First-principles data

crystal  space group  case  theory  remark  result  expt.
Li2PtIn  P63/mmc  -  r²SCAN  -  calculated band gap 0.00 eV  -
Mg₉FeO₁₀(OH)₂  P3m1  -  HSE  -  calculated band gap 2.00 eV  -
OsSbTe  P2₁/c  -  r2SCAN+rVV10  -  formation energy -0.14 eV/atom  -
Pt₂Au₃  R3̄m  under biaxial strain of +2% in the (0001) plane  GGA-PBEsol  -  lowest optical phonon at the zone centre (negative if imaginary) 39.02 cm⁻¹  -
ErCoSi  P4/nmm  -  GGA-PBEsol  -  density of states within about 0.2 eV of the Fermi level 2.997 states/eV per atom; spin polarisation near the Fermi level -82.16 %; largest spin moment on one atom 2.571 μB  -
BaRhZn₃  Imma  -  r²SCAN  -  mean interband ε2 from 800 to 2500 nm 19  -
KBePO₄  Pna2₁  vacancy on the O sublattice, Wyckoff site 4a, x = 0.01, y = 0.59, z = 0.01  r2SCAN with HSE06 band edges  further charges may be stable; From another starting structure this defect rearranged the whole cell, so a lower form exists, its energies are upper limits, and its levels may be wrong  transition level above valence band (+2/+1) 1.74 eV; transition level below conduction band (+2/+1) 5.46 eV; transition level above valence band (+1/0) 2.83 eV; transition level below conduction band (+1/0) 4.38 eV  -
Rb₄AgCd₃F₁₂  Im3̄m  -  r²SCAN  -  mean Bader basin volume (Rb) 25.6 Å³; mean Bader basin volume (Ag) 14.5 Å³; mean Bader basin volume (Cd) 13.7 Å³; mean Bader basin volume (F) 15.4 Å³  -
SnWO₄  Cmmm  -  HSE  -  calculated least direct gap 1.34 eV  SnWO4 (β, P213): optical gap 2.91 eV (powder, microcubes)
V₂ZrS₅Te  P3m1  -  PBEsol+SOC  -  density of states within about 0.2 eV of the Fermi level 0.548 states/eV per atom; largest spin moment on one atom 0.731 μB; largest orbital moment on one atom, in size 0.014 μB  -
Ca₃Al₂O₆  I4/mmm  vacancy on the O sublattice, Wyckoff site 8g, x = 0, y = 0.5, z = 0.08  r2SCAN with HSE06 band edges  -  zero phonon line (hole capture at charge +1) 2.84 eV; mean phonon energy (hole capture at charge +1) 62 meV  -
Sc2ZrAu2  P4/mbm  -  r²SCAN  -  width of hyperbolic range 0.00 eV; mean interband ε2 from 800 to 2500 nm 49  -
TiIr₂Be  Fm3̄m  -  r²SCAN  -  interband ε2 (3 eV) 17; interband ε2 (5 eV) 13  -
AuInSiTe4  C2  -  HSE  -  calculated band gap 1.14 eV  -
LiBaOH  P4/nmm  -  revTPSS  -  calculated band gap 2.67 eV  -
ordered Mg₀.₅Hg₀.₂₅Cd₀.₂₅Se  I4̄2m  conduction electrons  HSE06 with spin–orbit coupling  -  Seebeck coefficient at 600 K (doping 1e+18 per cm³) -348 μV/K; Seebeck coefficient at 600 K (doping 1e+19 per cm³) -165 μV/K; Seebeck coefficient at 600 K (doping 1e+20 per cm³) -51 μV/K  -